DFT results

Q: What does r2SCAN meta-GGA give for ZrCu₇Al₅ [Imm2]?
A: The unit cell volume (26 atoms) is 352.3 Å³.

Q: What does Stillinger-Weber (force field) give for wurtzite zinc telluride [P6₃mc]?
A: The cell volume (4 atoms) is 113.5 Å³.

Q: What does GFN1-xTB (tight binding) give for ruthenium dioxide [Pa3̄]?
A: The unit cell volume (12 atoms) is 116.7 Å³ and the volume per atom is 9.721 Å³.

Q: What does PET-OMat-S (machine-learned potential) give for Cd₂SnSTeSe [Cmcm]?
A: The volume of the conventional unit cell is 618.5 Å³ and the number of atoms in the cell is 24.

Task: estimate the r2SCAN meta-GGA result for W₂CuCS₂ [P3m1].
Answer: cell volume V (6 atoms) 85.76 Å³

Q: What does r2SCAN meta-GGA give for stannite-type copper magnesium tin sulfide?
A: The cell volume V (16 atoms) is 329.8 Å³.

Task: estimate the r2SCAN meta-GGA result for LaFeAl5 [P4/mmm].
Answer: volume of the conventional unit cell (7 atoms) 133.2 Å³

Q: What does DFT-LDA give for NaLiTaVO₆ [R3]?
A: The volume of the unit cell (hexagonal axes, 30 atoms) is 307.2 Å³ and the volume per atom is 10.24 Å³.

Q: What does r2SCAN+U give for ZnFeSnF₆ [C2]?
A: The volume of the conventional unit cell is 259.0 Å³ and the number of formula units Z is 2.

Q: What does DFT (PBEsol) give for Ba₂YAsO₆ [Fm3̄m]?
A: The volume of the unit cell is 549.1 Å³ and the number of atoms in the cell is 40.

Task: estimate the MACE-MPA-0 (machine-learned potential) result for EuRhAl₄Si₂ [P4/mmm].
Answer: conventional cell volume (Z = 1) 144.2 Å³

Task: estimate the r2SCAN meta-GGA result for YAl₂C₂ [P3̄m1].
Answer: volume of the conventional unit cell (5 atoms) 63.95 Å³

Task: estimate the PET-MAD-S 1.6+D3(BJ) (machine-learned potential) result for chalcopyrite magnesium silicon phosphide [I4̄2d].
Answer: unit cell volume 330.3 Å³ and number of atoms in the cell 16

Task: estimate the r2SCAN meta-GGA result for La₆In₅Al [Immm].
Answer: cell volume V 731.3 Å³ and number of formula units Z 2

Q: What does r2SCAN+rVV10 give for Y3Te2I [P-3m1]?
A: The volume of the unit cell (6 atoms) is 177.9 Å³.

Task: estimate the DFT (PBEsol) result for Mg2CdZnO4 [P4mm].
Answer: conventional cell volume 84.77 Å³, number of formula units Z 1 and volume per atom 10.60 Å³

Q: What does DFT (PBEsol) give for B2 CaCd?
A: The unit cell volume (2 atoms) is 53.63 Å³ and the volume per atom is 26.82 Å³.

Q: What does DFT (PBEsol) give for In₂GaAlO₆ [Cm]?
A: The unit cell volume is 225.0 Å³ and the number of formula units Z is 2.

Task: estimate the DFT-LDA result for PtNiGe₂ [Pmc2₁].
Answer: unit cell volume 115.6 Å³ and number of atoms in the cell 8

Task: estimate the EAM (force field) result for Ni₅Ag₄ [I4/mmm].
Answer: unit cell volume 255.7 Å³, number of atoms in the cell 18 and volume per atom 14.21 Å³

Q: What does r2SCAN+SOC give for ZrNbZn [I4mm]?
A: The cell volume is 109.3 Å³ and the number of atoms in the cell is 6.

Task: estimate the DFT-LDA result for ZrSeHI [Cm].
Answer: unit cell volume 156.9 Å³ and number of formula units Z 2

Task: estimate the PBE+D3(BJ) result for Hg3SeTe2 [P3m1].
Answer: unit cell volume 404.1 Å³, number of formula units Z 2 and volume per atom 33.67 Å³

Task: estimate the r2SCAN meta-GGA result for CaIrSn [P6̄2m].
Answer: cell volume (Z = 3) 192.5 Å³ and volume per atom 21.39 Å³